DFT results

| Crystal | Symmetry | System | Functional | Remark | Result | expt. |
|---|---|---|---|---|---|---|
| Ni3RuSi2 | Pmc21 | - | DFT (r2SCAN) | - | cell volume per atom 11.4 Å3/atom | - |
| rock-salt BaO | Fm-3m | (100) surface, ending in BaO over BaO, from the bulk band edges | hybrid DFT (HSE06) | - | E_vac − E_CBM 0.37 eV | BaO (Fm-3m): surface electron affinity = 1.3 eV |
| Sr2ZnBiN | P21/m | - | hybrid DFT (HSE06) | - | electronic dielectric constant 8.95; RI 2.99; optical birefringence 0.780; reflectivity below the band gap 0.249; electronic part of the polarisability (αel) 22.1 Å³ per formula unit | - |
| La6MgSn2S14 | P3 | holes | HSE06 + spin-orbit coupling | - | maximum power factor per unit relaxation time (PF/τ) at 300 K 3.9 ×10¹⁰ W/(m K² s); maximum power factor per unit relaxation time (PF/τ) at 600 K 11 ×10¹⁰ W/(m K² s); maximum power factor per unit relaxation time (PF/τ) at 900 K 16 ×10¹⁰ W/(m K² s) | - |
| MgScIr4Ga2 | P4/mmm | - | DFT-PBEsol | - | compression modulus 212 GPa | - |
| CsNpBS4 | P21/m | - | DFT (r2SCAN) | - | nearest-neighbour B–S distance 1.91 angstrom; nearest-neighbour Np–S distance 2.67 angstrom; nearest-neighbour Cs–S distance 3.44 angstrom | - |
| a-HfSiO (atomic ratio Hf:Si:O = 16.7:16.7:66.7) | - | C_i center | hybrid DFT (HSE06) | this method missed its lab check; a learned potential made the glass | spread (1σ) across sites of the vertical defect level above Ev for charge +3 to +2 0.25 eV; spread (1σ) across sites of the vertical defect level above Ev for charge +1 to +2 1.08 eV; spread (1σ) across sites of the vertical defect level above Ev for charge +1 to 0 0.46 eV; spread (1σ) across sites of the vertical defect level above Ev for charge 0 to +1 0.42 eV; spread (1σ) across sites of the vertical defect level above Ev for charge -1 to 0 0.51 eV; spread (1σ) across sites of the vertical defect level above Ev for charge -1 to -2 0.48 eV | - |
| Ta2NbWGe2Si6 | I4mm | - | hybrid DFT (HSE06) | - | formation energy from the elements -0.36 eV/atom | - |
| ScMgRu4Ga2 | P4/mmm | - | DFT (r2SCAN) | - | mean Sc Bader volume 9.3 Å^3; mean Mg Bader volume 4.8 Å^3; mean Ru Bader volume 19.1 Å^3; mean Ga Bader volume 12.7 Å^3 | - |
| NZP-type RbTi2(PO4)3 | - | - | DFT (r2SCAN) | - | Rb RMS displacement per axis at 0 K 0.055 angstrom; Ti RMS displacement per axis at 0 K 0.038 angstrom; P RMS displacement per axis at 0 K 0.039 angstrom; O RMS displacement per axis at 0 K 0.061 angstrom | - |
| anti-K2NiF4-type K4OBr2 | - | free carriers (electrons) | HSE06 + spin-orbit coupling | - | thermopower at 900 K for a doping level of 1e+18 cm⁻³ -526 μV/K; thermopower at 900 K for a doping level of 1e+19 cm⁻³ -330 μV/K; thermopower at 900 K for a doping level of 1e+20 cm⁻³ -150 μV/K | - |
| Pd3Au2In8 | Cmmm | - | DFT (r2SCAN) | - | PDOS(EF) of palladium 4d orbitals per eV per atom of Pd 0.19; PDOS(EF) of gold 5d orbitals per eV per atom of Au 0.076; PDOS(EF) of indium 5s orbitals per eV per atom of In 0.093; PDOS(EF) of indium 5p orbitals per eV per atom of In 0.30 | - |
| LaFeTeO6 | P-31c | at 600 K | r2SCAN+U | - | percentage ratio of third-order to harmonic forces under classical thermal sampling 20; four-phonon percentage of the total scattering rate of heat-carrying phonons 9; wave-like tunneling share of κL in percent 16 | - |
| LaRh2In5 | Immm | - | DFT (r2SCAN) | - | C44 27.0 GPa; C55 27.8 GPa; C66 45.0 GPa | - |
| Rb3AcSb2O6 | P-3m1 | - | r2SCAN shifted to the HSE06 gap | - | direct absorption edge (α = 1 μm⁻¹) 4.40 eV; calculated absorption onset relative to the band gap 0.36 eV; direct absorption edge (α = 10 μm⁻¹) 4.40 eV; coefficient of direct absorption for 589 nm light 0.00 per μm; theoretical maximum power conversion efficiency of a 0.5 μm thick solar cell from direct absorption 0.0 % | - |
| Mg2SnSiP4 | I-4 | at 600 K | DFT (r2SCAN) | - | lattice thermal conductivity 7.7 W/mK; lattice thermal conductivity κ_pure of isotopically pure material 7.8 W/mK; lattice thermal conductivity at a crystallite size of 100 nm 4.2 W/mK; phonon thermal diffusivity Dph 4.4 mm²/s; isochoric heat capacity per unit volume 1.74 MJ/(m³ K); heat-capacity-weighted anharmonic linewidth-to-frequency ratio in percent 1.5 | - |